Crystal  Space group  Functional  Result
orthorhombic FeCoNi2  Pmmm  MACE-MPA-0 (machine-learned potential)  conventional cell volume 44.84 Å³; number of formula units Z 1; volume per atom 11.21 Å³
tetragonal GeBi2Te4  I-4m2  GFN1-xTB (tight binding)  conventional cell volume (14 atoms) 409.5 Å³
AuSrH3  Pm-3m  PET-OMat-S (machine-learned potential)  conventional cell volume (Z = 1) 62.35 Å³
cubic Rb3OI  Pm-3m  PBEsol  conventional cell volume (Z = 1) 169.6 Å³
orthorhombic TiTa2B4  Immm  r2SCAN  conventional cell volume 141.3 Å³; number of formula units Z 2
SrY3Ir  P21/m  r2SCAN  conventional cell volume (10 atoms) 321.8 Å³; volume per atom 32.18 Å³
tetragonal Au2CdSiS4  I-42m  PBEsol  conventional cell volume (16 atoms) 340.7 Å³; volume per atom 21.29 Å³
cubic GeC2N4  Pn-3m  MS0  conventional cell volume (Z = 2) 318.0 Å³
AgIr2Sn2  P-3m1  SOGGA11  conventional cell volume (Z = 1) 96.80 Å³
full-Heusler NbFe2Al  Fm-3m  PBEsol  conventional cell volume 201.2 Å³; number of formula units Z 4
orthorhombic BaHgGeSe4  Ama2  PBE  conventional cell volume 883.0 Å³; number of formula units Z 4
rhombohedral Al3IrO  R-3c  r2SCAN  conventional cell volume (hexagonal axes) 380.2 Å³; number of atoms in the cell 30
monoclinic Hf3Zr2Bi2  C2/m  r2SCAN  conventional cell volume 330.3 Å³; number of formula units Z 2; volume per atom 23.59 Å³
orthorhombic NaSnCl3  Cmc21  LDA  conventional cell volume 512.8 Å³; number of atoms in the cell 20
monoclinic Co2NbMoS6  C2/m  r²SCAN+rVV10  conventional cell volume 2602 Å³; number of atoms in the cell 160; volume per atom 16.26 Å³
jalpaite Ag3CuS2  -  vdW-DF2  conventional cell volume (48 atoms) 1108 Å³